Simulation summary

crystal & space group & functional & result \\
\hline
gallium nitride & - & MACE-MPA-0 (machine-learned potential) & unit-cell volume 46.70 Å³; number of formula units Z 2 \\
Pb$_2$SnS$_2$Te & #139 & rMS-RPBEl & unit-cell volume (Z = 2) 345.0 Å³ \\
CsPt$_4$Ga$_4$ & #87 & r2SCAN+rVV10 & unit-cell volume (Z = 2) 366.1 Å³; volume per atom 20.34 Å³ \\
CaSnTe$_2$ & #141 & r2SCAN+rVV10 & unit-cell volume 515.5 Å³; number of formula units Z 4; volume per atom 32.22 Å³ \\
MgNbF$_6$ & #225 & r2SCAN & unit-cell volume (32 atoms) 496.3 Å³ \\
CsCl-type ZnY & - & PBEsol & unit-cell volume (2 atoms) 43.61 Å³ \\
Ba$_3$P$_4$ & #43 & PBEsol & unit-cell volume 1616 Å³; number of formula units Z 8; volume per atom 28.86 Å³ \\
Au6In2Sn & C2/m & r2SCAN+SOC & unit-cell volume 359.7 Å³; number of formula units Z 2; volume per atom 19.99 Å³ \\
SnGeSb4Te8 & Cm & PBE & unit-cell volume (28 atoms) 967.8 Å³ \\
AlTeI & #62 & r2SCAN+rVV10 & unit-cell volume (12 atoms) 426.5 Å³; volume per atom 35.54 Å³ \\
Li2VNbSe6 & P4/m & PET-OMat-S (machine-learned potential) & unit-cell volume (Z = 1) 221.3 Å³; volume per atom 22.13 Å³ \\
Cs₂RbTaS₂Se₂ & #37 & PET-OMat-S (machine-learned potential) & unit-cell volume (Z = 4) 1260 Å³; volume per atom 39.37 Å³ \\
SnSSe & #11 & r2SCAN+D3(BJ) & unit-cell volume (Z = 2) 148.3 Å³ \\
LaRhGe$_3$ & #107 & rev-vdW-DF2 & unit-cell volume (10 atoms) 206.0 Å³ \\
Pb2MgWO6 & C2/m & r2SCAN & unit-cell volume 253.6 Å³; number of atoms in the cell 20 \\
PrMn$_9$In$_2$ & #127 & PBE & unit-cell volume (Z = 2) 368.9 Å³; volume per atom 15.37 Å³ \\
Bi$_2$VAsO$_8$ & #82 & PBEsol & unit-cell volume 302.8 Å³; number of formula units Z 2 \\
FeIr$_2$Zn & #123 & r2SCAN & unit-cell volume (Z = 1) 54.04 Å³; volume per atom 13.51 Å³ \\
Ba$_3$RhIn$_2$ & #15 & r2SCAN & unit-cell volume (Z = 4) 918.0 Å³ \\
L12 ScPd$_3$ & #221 & PBEsol & unit-cell volume (4 atoms) 61.36 Å³ \\
Cu2AlGaO4 & P-6m2 & LDA & unit-cell volume 162.1 Å³; number of formula units Z 2; volume per atom 10.13 Å³ \\
Cs2Mn3SnF12 & R-3m & PBE+U & unit-cell volume (hexagonal axes, 54 atoms) 1028 Å³; volume per atom 19.03 Å³ \\
Ga$_5$BiP$_4$ & #156 & r2SCAN+rVV10 & unit-cell volume 429.4 Å³; number of atoms in the cell 20 \\
Pd$_2$InGa & #194 & PET-OMAD-S (machine-learned potential) & unit-cell volume 134.2 Å³; number of formula units Z 2 \\
LiCdAl$_3$Si$_3$O$_{12}$ & #147 & r2SCAN & unit-cell volume 491.2 Å³; number of formula units Z 2 \\
marcasite-type iron diselenide & #58 & PBE & unit-cell volume (6 atoms) 101.4 Å³ \\
CaI2 & P-3m1 & RPBE & unit-cell volume (3 atoms) 162.4 Å³ \\
Co$_2$CuAl$_3$ & #12 & PET-OMat-S (machine-learned potential) & unit-cell volume 152.8 Å³; number of formula units Z 2 \\
hafnium tungstate & #164 & HSE06+D3 & unit-cell volume 183.1 Å³; number of atoms in the cell 11 \\
2H-tin disulfide & - & rev-vdW-DF2 & unit-cell volume (Z = 1) 69.02 Å³ \\
ScAuGe & #216 & PET-OMat-S (machine-learned potential) & unit-cell volume (12 atoms) 248.9 Å³ \\
HgZnO$_2$ & #122 & PET-OMat-S (machine-learned potential) & unit-cell volume (16 atoms) 242.1 Å³; volume per atom 15.13 Å³ \\